With HSE06, we obtain for C substituting for N (next to 3 Hf and 3 Zr) in Hf3Zr4TiN8 [R-3m] (1 in 16) a density of electronic states g(E) within roughly 0.4 eV on either side of the Fermi level of 0.279 states/eV per atom. With HSE06, we obtain for Sr<sub>3</sub>Ta<sub>4</sub>O<sub>12</sub> [Im-3, cubic] (remark: doubtful) a density of electronic states g(E) within roughly 0.4 eV on either side of the Fermi level of 0.141 states/eV per atom. Calculations on CoPd2Ni9 [P4/mmm] with r²SCAN yield a density of electronic states g(E) within roughly 0.4 eV on either side of the Fermi level of 1.123 states/eV per atom, a spin polarization P close to the Fermi level of -75.35 % and a maximum local spin moment of 2.036 μB. With r²SCAN, we obtain for a neutral C-site vacancy in AlMoCN [P3m1, trigonal] (supercell of 36 atoms) a density of electronic states g(E) within roughly 0.4 eV on either side of the Fermi level of 0.375 states/eV per atom. Calculations on a neutral Ga-site vacancy (5-fold site) in Y<sub>2</sub>Ni<sub>4</sub>Ga<sub>3</sub>Si [P-4m2, tetragonal] (supercell of 30 atoms) with SOGGA yield a density of electronic states g(E) within roughly 0.4 eV on either side of the Fermi level of 0.666 states/eV per atom. Calculations on ReSnTeS<sub>2</sub>Se [Cm, monoclinic] ((010) biaxial strain, ε = -3%) with HISS yield a density of electronic states g(E) within roughly 0.4 eV on either side of the Fermi level of 0.273 states/eV per atom. With r²SCAN+rVV10, we obtain for SrMg<sub>11</sub>Ni [C2/m, monoclinic] a density of electronic states g(E) within roughly 0.4 eV on either side of the Fermi level of 0.514 states/eV per atom. With PBEsol, we obtain for neutral interstitial Li in HfWTi<sub>2</sub>O<sub>8</sub> [C2/m, monoclinic] (supercell of 36 atoms) (remark: doubtful: it relaxed to a cell whose proportions differ from the given one's by over 8%) a density of electronic states g(E) within roughly 0.4 eV on either side of the Fermi level of 0.492 states/eV per atom, a spin polarization P close to the Fermi level of 4.79 %, a net spin magnetization integrated over the cell of 1.125 μB and a maximum local spin moment of 0.324 μB. With r²SCAN+SOC, we obtain for a neutral native F interstitial in AgHgF<sub>6</sub> [P-1, triclinic] (supercell of 32 atoms) a density of electronic states g(E) within roughly 0.4 eV on either side of the Fermi level of 0.205 states/eV per atom. With r²SCAN, we obtain for neutral interstitial H in MnFeBr<sub>4</sub> [R-3m, rhombohedral] (supercell of 24 atoms) (remark: doubtful: the cell, or its vacuum, may be too small for this result) a density of electronic states g(E) within roughly 0.4 eV on either side of the Fermi level of 0.104 states/eV per atom. Calculations on La<sub>2</sub>IrPt<sub>3</sub>Ga<sub>4</sub> [P-4m2, tetragonal] with PBEsol yield a density of electronic states g(E) within roughly 0.4 eV on either side of the Fermi level of 0.568 states/eV per atom. Calculations on ZrNb<sub>3</sub>N<sub>4</sub> [Pm-3m, cubic] with HSE06 yield a density of electronic states g(E) within roughly 0.4 eV on either side of the Fermi level of 0.386 states/eV per atom.